When Y3Mg3Pt2Cu (P-62m) is calculated with r2SCAN, the mean Bader basin volume (Y) is 16.7 Å³, the mean Bader basin volume (Mg) is 8.0 Å³, the mean Bader basin volume (Pt) is 38.7 Å³ and the mean Bader basin volume (Cu) is 39.1 Å³. When I4/mmm WSi2(001) on I-42d CuPN2(101) is calculated with r2SCAN+rVV10, the shortest distance across is 1.71 Å and the interface dipole is -0.37 eV. When MgNi₃B (Pm3̄m, cubic) is calculated with r2SCAN, the permittivity at 633 nm (ε1) is -8.1 and the permittivity at 633 nm (ε2) is 16. We ran PBEsol on TiCo5Pt4 (P4/mmm) and found that its density of states within about 0.2 eV of the Fermi level is 1.519 states/eV per atom, its spin polarisation near the Fermi level is -65.75 % and its largest spin moment on one atom is 1.811 μB. When Ni₃AuAl₂ (P4/mmm, tetragonal) is calculated with r2SCAN, the width of hyperbolic range is 0.00 eV and the mean interband ε2 from 800 to 2500 nm is 30. When TaVIr₂ (P4/mmm, tetragonal) is calculated with r2SCAN, the interband ε2 (3 eV) is 28 and the interband ε2 (5 eV) is 15. We ran r2SCAN+rVV10 on MnSn₂SbS₅ (Cmc2₁, orthorhombic) and found that its quadrupole coupling size (Sb) is 59.0 MHz and its highest NQR line (Sb) is 17.1 MHz. We ran MACE-MPA-0 (machine-learned potential) on CaNiPdGeSi (P4/nmm, tetragonal) ((1,1) superlattice) and found that its shear modulus (Hill average) is 35.47 GPa, its Young's modulus (Hill average) is 94.06 GPa, its elastic constant C11 is 149.9 GPa, its elastic constant C12 is 47.50 GPa, its elastic constant C13 is 73.28 GPa and its elastic constant C33 is 122.8 GPa.